Calculated properties

## FeCu2In4 in Fmmm
PBEsol+DMFT results
electronic heat capacity coefficient γ: 54.803 mJ/(mol K²)

## trigonal IrCo in P-3m1, #164, (10-11) face, d_slab = 8.8 Å
PBEsol+DMFT results
electronic heat capacity coefficient γ: 30.88 mJ/(mol K²)

## La6PdSn2 in P-62m
r²SCAN results
energy above hull: 22 meV/atom
cohesive energy: 4.47 eV/atom
states at Fermi level: 0.90 per eV per atom
unenhanced Sommerfeld coefficient: 18.99 mJ/(mol K²)
density: 6.70 g/cm³
formation energy with spin-orbit coupling: -0.671 eV/atom

## orthorhombic YSc3Au2 in Pmc21, #26
r²SCAN results
energy above hull: 12 meV/atom
cohesive energy: 4.55 eV/atom
states at Fermi level: 0.64 per eV per atom
unenhanced Sommerfeld coefficient: 9.00 mJ/(mol K²)
density: 7.58 g/cm³
formation energy with spin-orbit coupling: -0.756 eV/atom

## V12AlSn2Sb in Pmmm
r²SCAN results
energy above hull: 49 meV/atom
cohesive energy: 4.46 eV/atom
states at Fermi level: 1.11 per eV per atom
unenhanced Sommerfeld coefficient: 41.8 mJ/(mol K²)
density: 7.01 g/cm³
formation energy with spin-orbit coupling: -0.163 eV/atom

## thallium indium disulfide-III (TlInS2) in P63/mmc, #194
r²SCAN results
vibrational entropy (50 K): 34.4 J/(mol K)
vibrational entropy (100 K): 72.8 J/(mol K)
vibrational entropy (200 K): 128.8 J/(mol K)
vibrational entropy (298 K): 165.6 J/(mol K)
vibrational entropy (600 K): 233.6 J/(mol K)
vibrational entropy (1000 K): 284.0 J/(mol K)

## rhombohedral LaPd2Cu in R-3m, #166
r²SCAN results
energy above hull: 75 meV/atom
cohesive energy: 4.60 eV/atom
states at Fermi level: 0.44 per eV per atom
unenhanced Sommerfeld coefficient: 4.12 mJ/(mol K²)
density: 8.67 g/cm³

## Hg5InI in Imm2
r²SCAN results
cohesive energy: 0.95 eV/atom
states at Fermi level: 0.11 per eV per atom
unenhanced Sommerfeld coefficient: 1.89 mJ/(mol K²)
density: 9.34 g/cm³
formation energy with spin-orbit coupling: -0.071 eV/atom